SrMoS4 (C2/m, monoclinic) by vdW-DF3-opt2 -> cell volume V 643.4 Å³, number of atoms in the cell 24, volume per atom 26.81 Å³
ordered Zn0.5Cd0.5S (P4/mmm, tetragonal) by LDA -> cell volume V (4 atoms) 69.44 Å³
Eu3Lu3O2N4 (P4/mmm, tetragonal) by r2SCAN -> cell volume V (12 atoms) 175.8 Å³
LiAg5Ge2 (Pm) by PBEsol -> cell volume V (8 atoms) 129.4 Å³
Fe4Ni8In3Ga (Pm-3m, cubic) by PBEsol -> cell volume V 200.8 Å³, number of formula units Z 1
TaAl4 (I4/m, tetragonal) by optB88-vdW -> cell volume V (10 atoms) 164.5 Å³
Cs2CdS2 (Ibam, orthorhombic) by SCAN+rVV10 -> cell volume V 687.8 Å³, number of atoms in the cell 20
DyCrSb3 (Pbcm) by PBE -> cell volume V (20 atoms) 479.0 Å³, volume per atom 23.95 Å³
ordered NiGe0.5Si0.5 (Pmm2, orthorhombic) by PBEsol -> cell volume V (4 atoms) 48.41 Å³
Cu2MgSnSSe3 (Cm, monoclinic) by MACE-MPA-0 (machine-learned potential) -> cell volume V 379.7 Å³, number of formula units Z 2
BaPbCl4 (P4/mmm, tetragonal) by PET-MAD-S 1.6 (machine-learned potential) -> cell volume V 184.3 Å³, number of atoms in the cell 6
VFeCoBe (P42/mmc, tetragonal) by r2SCAN -> cell volume V (8 atoms) 80.56 Å³
NbPt3 (P21/m, monoclinic) by PET-OMat-S (machine-learned potential) -> cell volume V (Z = 4) 255.4 Å³
BaZnOSe (Pm, monoclinic) by PET-MAD-S 1.6 (machine-learned potential) -> cell volume V 358.0 Å³, number of formula units Z 4
AlSnAsO4 (P21/m, monoclinic) by r²SCAN+rVV10 -> cell volume V 205.4 Å³, number of formula units Z 2
CsHgBrI2 (P21/m) by GAM -> cell volume V (10 atoms) 506.3 Å³, volume per atom 50.63 Å³
NaCuSnN2 (P-4m2, tetragonal) by PBEsol -> cell volume V (Z = 1) 77.32 Å³
La2CoNi3Sb4 (P-4m2, tetragonal) by r2SCAN -> cell volume V (Z = 1) 203.7 Å³
Sc3Hf3Ti2N8 (R-3m, rhombohedral) by r2SCAN -> cell volume V (hexagonal axes) 529.0 Å³, number of formula units Z 3, volume per atom 11.02 Å³
YZnGe (P-6m2, hexagonal) by r2SCAN -> cell volume V (3 atoms) 60.72 Å³
hexagonal delafossite ScCuO2 by rigid-ion Morse (force field) -> cell volume V 101.8 Å³, number of atoms in the cell 8
Zr4IrAl (I422, tetragonal) by r2SCAN -> cell volume V 243.5 Å³, number of formula units Z 2
MnNi5 (P-62m) by PBEsol -> cell volume V (Z = 1) 63.90 Å³
WC-type vanadium nitride (P-6m2, hexagonal) by r2SCAN -> cell volume V (Z = 1) 17.09 Å³